Computed values

compound  symmetry  functional  unit cell volume (hexagonal axes) [Å³]  number of atoms in the cell
K4Sb3AsO12  R-3m  r2SCAN  828.0  60